DFT results

SevenNet-0 (machine-learned potential) gives CsCl-type RhIn (space group Pm-3m) a cell volume (2 atoms) of 34.07 Å³.
DFT-LDA predicts that Ni3AgN (space group Pm-3m) has a volume of the unit cell (Z = 1) of 52.05 Å³ and a volume per atom of 10.41 Å³.
RPBE gives CdI2-type CoI2 (remark: it relaxed far from the starting structure) a unit-cell volume of 124.6 Å³, a number of formula units Z of 1 and a volume per atom of 41.53 Å³.
rev-vdW-DF2 predicts that AlP5N5As (space group P-6m2, #187) has a unit cell volume of 161.0 Å³, a number of formula units Z of 1 and a volume per atom of 13.41 Å³.
r2SCAN+rVV10 predicts that CsCoP (space group P4/nmm, #129) has a unit-cell volume of 174.3 Å³ and a number of formula units Z of 2.
r²SCAN gives Mn22IrB6 (space group Fm-3m, #225) a unit-cell volume of 1315 Å³, a number of formula units Z of 4 and a volume per atom of 11.34 Å³.
BEEF-vdW gives MgZn2Se2Te (space group P3m1, #156) a unit cell volume (6 atoms) of 164.0 Å³.
PET-OMat-S (machine-learned potential) gives VRuGa (space group P63/mmc) a unit-cell volume (6 atoms) of 83.43 Å³ and a volume per atom of 13.91 Å³.